Within r2SCAN+rVV10, Br6DyGd (space group C2) is found to have a net magnetic moment excluding Dy 4f moments of 7 μB per formula unit and a magnetisation without the dysprosium 4f contribution of 0.29 T.